{"compound": "FeK2GeO4", "space_group": "I-4, No. 82", "method": "r2SCAN+U", "unit-cell volume (16 atoms) [Å³]": 243.0}
{"compound": "Hf2Zr4GaSb2", "space_group": "Amm2", "method": "r²SCAN", "unit-cell volume [Å³]": 390.5, "number of formula units Z": 2, "volume per atom [Å³]": 21.70}
{"compound": "ordered PbSe0.8Te0.2", "space_group": "Immm, No. 71", "method": "PET-OMat-S (machine-learned potential)", "unit-cell volume (20 atoms) [Å³]": 622.2}
{"compound": "InNbTi2", "space_group": "Cmmm, No. 65", "method": "HISS", "unit-cell volume [Å³]": 145.3, "number of atoms in the cell": 8}
{"compound": "SnCrAgCl6", "space_group": "P312, No. 149", "method": "r2SCAN+U+rVV10", "unit-cell volume (9 atoms) [Å³]": 221.1, "volume per atom [Å³]": 24.57}
{"compound": "CoMgGe2", "space_group": "Cmcm, No. 63", "method": "r²SCAN", "unit-cell volume [Å³]": 240.8, "number of atoms in the cell": 16}
{"compound": "CsRb3OBr2", "space_group": "Immm", "method": "GGA-PBEsol", "unit-cell volume [Å³]": 529.3, "number of atoms in the cell": 14}
{"compound": "PdRbCsBrCl5", "space_group": "Imm2, No. 44", "method": "r²SCAN", "unit-cell volume (Z = 2) [Å³]": 533.1}
{"compound": "GeSnSSe", "space_group": "Pmm2, No. 25", "method": "DFT-LDA", "unit-cell volume [Å³]": 176.2, "number of formula units Z": 2}
{"compound": "Sn2Ga6Co", "space_group": "P-62m, No. 189", "method": "r²SCAN", "unit-cell volume (Z = 1) [Å³]": 169.4}
{"compound": "AgCsBr2", "space_group": "P4/mmm, No. 123", "method": "r²SCAN", "unit-cell volume [Å³]": 149.4, "number of atoms in the cell": 4}
{"compound": "Nb2Sc2N5H", "space_group": "C2, No. 5", "method": "r²SCAN", "unit-cell volume [Å³]": 214.4, "number of atoms in the cell": 20}
{"compound": "K2S5", "space_group": "C2/m", "method": "DFT-LDA", "unit-cell volume (14 atoms) [Å³]": 315.0}
{"compound": "Ni2Na", "space_group": "Fd-3m, No. 227", "method": "PET-OMat-S (machine-learned potential)", "unit-cell volume (24 atoms) [Å³]": 337.8}
{"compound": "fluorite-type SiO2", "space_group": "Fm-3m", "method": "PET-OMAD-S (machine-learned potential)", "unit-cell volume [Å³]": 93.95, "number of formula units Z": 4}
{"compound": "magnesium sulphide", "space_group": "R3m, No. 160", "method": "SevenNet-l3i5 (machine-learned potential)", "unit-cell volume (hexagonal axes, 24 atoms) [Å³]": 555.3}
{"compound": "Pt3Sn2SSe9", "space_group": "Cm, No. 8", "method": "HSE06+D3", "unit-cell volume (Z = 2) [Å³]": 694.7, "volume per atom [Å³]": 23.16}
{"compound": "PtNaB", "space_group": "P6_3/mmc, No. 194", "method": "r²SCAN", "unit-cell volume [Å³]": 101.1, "number of formula units Z": 2}
{"compound": "CeCa2F8", "space_group": "C2/m, No. 12", "method": "r²SCAN", "unit-cell volume [Å³]": 275.7, "number of formula units Z": 2}
{"compound": "MgPbF6", "space_group": "R-3, No. 148", "method": "r²SCAN", "unit-cell volume (hexagonal axes, Z = 3) [Å³]": 330.0, "volume per atom [Å³]": 13.75}
{"compound": "NbAl2B4", "space_group": "Immm, No. 71", "method": "DFT-LDA", "unit-cell volume (14 atoms) [Å³]": 130.1, "volume per atom [Å³]": 9.294}
{"compound": "Sb2InSn", "space_group": "P4/mmm, No. 123", "method": "optB88-vdW", "unit-cell volume (Z = 1) [Å³]": 121.8}
{"compound": "B8N7P", "space_group": "Fmm2", "method": "rev-vdW-DF2", "unit-cell volume (Z = 4) [Å³]": 624.5}
{"compound": "InSc2O", "space_group": "R-3m, No. 166", "method": "HSE", "unit-cell volume (hexagonal axes) [Å³]": 200.5, "number of atoms in the cell": 12}
{"compound": "Mg9Si5", "space_group": "P6_3/m, No. 176", "method": "r2SCANh", "unit-cell volume [Å³]": 541.2, "number of formula units Z": 2}
{"compound": "AlO(OH)", "space_group": "R3m", "method": "r2SCAN+rVV10", "unit-cell volume (hexagonal axes) [Å³]": 93.60, "number of atoms in the cell": 12, "volume per atom [Å³]": 7.800}
{"compound": "GaBAs2", "space_group": "P-4m2, No. 115", "method": "optB88-vdW", "unit-cell volume [Å³]": 75.72, "number of atoms in the cell": 4}
{"compound": "SnRb2Br2I2", "space_group": "I4/mmm, No. 139", "method": "LAK", "unit-cell volume [Å³]": 626.9, "number of atoms in the cell": 14, "volume per atom [Å³]": 44.78}
{"compound": "infinite-layer NiYO2", "space_group": "P4/mmm, No. 123", "method": "r²SCAN", "remark": "doubtful", "unit-cell volume (Z = 1) [Å³]": 46.17}
{"compound": "Cd2RuHf3", "space_group": "P4/mmm, No. 123", "method": "r²SCAN", "unit-cell volume (6 atoms) [Å³]": 117.7}
{"compound": "FeLiO3", "space_group": "Pnna, No. 52", "method": "r²SCAN", "remark": "not the ground state", "unit-cell volume (Z = 4) [Å³]": 178.6}
{"compound": "Li2BeF4", "space_group": "R-3", "method": "rev-vdW-DF2", "unit-cell volume (hexagonal axes, 126 atoms) [Å³]": 1391}